First-principles data

## tetragonal CdZnS₂ in P4̄m2, no. 115
r²SCAN results
remark: without LO-TO splitting
ω_max(Γ): 308 1/cm